DFT results

| crystal | space group | case | theory | result |
|---|---|---|---|---|
| L12 AuNi3 | - | - | PBEsol+DMFT | electronic heat capacity coefficient γ 78.04 mJ/(mol K²) |
| Cu1 Mg4 Rh1 | P4/mmm | - | r²SCAN | energy above hull 40 meV/atom; cohesive energy 2.94 eV/atom; states at Fermi level 0.27 per eV per atom; unenhanced Sommerfeld coefficient 3.84 mJ/(mol K²); density 4.26 g/cm³ |
| Au2 Ba1 Ga6 | P4/mmm | - | r²SCAN | energy above hull 117 meV/atom; cohesive energy 3.18 eV/atom; states at Fermi level 0.30 per eV per atom; unenhanced Sommerfeld coefficient 6.30 mJ/(mol K²); density 8.43 g/cm³; formation energy with spin-orbit coupling -0.310 eV/atom |
| S8 Sn2 Ti1 V1 | P-3m1 | - | PBEsol+DMFT | electronic heat capacity coefficient γ 36.56 mJ/(mol K²) |
| Ge1 La1 O6 Ta1 | P312 | - | a learned potential, harmonic, at constant volume, on a structure that the potential relaxed and DFT didn't | harmonic heat capacity at 298 K by a learned potential 167.4 J/(mol K) |
| Au1 Fe1 Pd2 | R3m | - | r²SCAN | energy above hull 70 meV/atom; cohesive energy 4.16 eV/atom; states at Fermi level 0.59 per eV per atom; unenhanced Sommerfeld coefficient 5.52 mJ/(mol K²); density 12.81 g/cm³; formation energy with spin-orbit coupling -0.092 eV/atom |
| AgCu2O4 | Imma | -1.5% biaxial strain in the (010) plane, other dimensions held | PBEsol+DMFT | electronic heat capacity coefficient γ 11.844 mJ/(mol K²) |
| TiTaB4 | Immm | - | r²SCAN | energy above hull 4 meV/atom; cohesive energy 7.17 eV/atom; states at Fermi level 0.23 per eV per atom; unenhanced Sommerfeld coefficient 3.24 mJ/(mol K²); density 8.54 g/cm³; formation energy with spin-orbit coupling -0.935 eV/atom |
| Pt5 Rh2 Ti1 | Pbam | - | r²SCAN | energy above hull 27 meV/atom; cohesive energy 5.97 eV/atom; states at Fermi level 0.90 per eV per atom; unenhanced Sommerfeld coefficient 17.04 mJ/(mol K²); density 17.24 g/cm³; formation energy with spin-orbit coupling -0.464 eV/atom |
| B2 Cr1 Ir5 Mg2 | P4/mbm | - | r²SCAN | energy above hull 0.0 meV/atom; cohesive energy 5.96 eV/atom; states at Fermi level 0.20 per eV per atom; unenhanced Sommerfeld coefficient 4.8 mJ/(mol K²); density 13.9 g/cm³; formation energy with spin-orbit coupling -0.454 eV/atom |
| Ir3 O9 Sr2 | I23 | - | r²SCAN | energy above hull 12 meV/atom; cohesive energy 5.19 eV/atom; states at Fermi level 0.13 per eV per atom; unenhanced Sommerfeld coefficient 4.2 mJ/(mol K²); density 7.72 g/cm³; formation energy with spin-orbit coupling -1.607 eV/atom |
| In1 Rh4 S8 | F-43m | - | r²SCAN | energy above hull 46 meV/atom; cohesive energy 4.27 eV/atom; states at Fermi level 0.70 per eV per atom; unenhanced Sommerfeld coefficient 21.4 mJ/(mol K²); density 5.05 g/cm³ |